First-principles data

When orthorhombic Ba3CaBi2O9 (#71) is calculated with r2SCAN shifted to the HSE06 gap, the index of refraction for a-polarized light (589 nm) is 2.24, the refractive index along the b axis at 589 nm is 2.30 and the refractive index for 589 nm light polarised parallel to the c-axis is 2.26.
When monoclinic NaZnSbS3 (#11) is calculated with r2SCAN+rVV10 shifted to the HSE06 gap, the refractive index at 589 nm for light polarized at 8° to a is 2.26, the refractive index at 589 nm nearly normal to the ab plane is 2.72 and the refractive index along the b axis at 589 nm is 2.78.
We ran r2SCAN shifted to the HSE06 gap on tetragonal SrCa2SbN (#123) and found that its refractive index perpendicular to the c axis at 589 nm is 3.15 and its refractive index for 589 nm light polarised parallel to the c-axis is 3.20.
When Li2CaCrO4 (I-42m) is calculated with r2SCAN+U shifted to the HSE06 gap, the refractive index perpendicular to the c axis at 589 nm is 1.93 and the refractive index for 589 nm light polarised parallel to the c-axis is 1.92.
When Cu9V4O18Cl2 (P-1) is calculated with r2SCAN shifted to the HSE06 gap, the index of refraction at 589 nm along a principal axis tilted 58° from b is 2.15, the refractive index at 589 nm for light polarized at 30° to a is 2.25 and the 589 nm refractive index for polarization 31° off the c-axis is 2.38.
We ran r2SCAN+rVV10 shifted to the HSE06 gap on tetragonal Cs2NbCl6 (#139) and found that its refractive index perpendicular to the c axis at 589 nm is 1.85 and its refractive index for 589 nm light polarised parallel to the c-axis is 1.88.
We ran r2SCAN+U shifted to the HSE06 gap on orthorhombic ordered W0.5Mo0.5O2 (#65) and found that its index of refraction for a-polarized light (589 nm) is 3.15, its refractive index along the b axis at 589 nm is 2.59 and its refractive index for 589 nm light polarised parallel to the c-axis is 2.87.
When monoclinic CaAl2SiO6 (#13) is calculated with r2SCAN shifted to the HSE06 gap, the refractive index at 589 nm for light polarized at 50° to a is 1.69, the refractive index along the b axis at 589 nm is 1.70 and the 589 nm refractive index for polarization 35° off the c-axis is 1.72. Experiment gives CaAl2SiO6 (clinopyroxene, C2/c) a refractive index of 1.71 (at 589 nm, least principal value).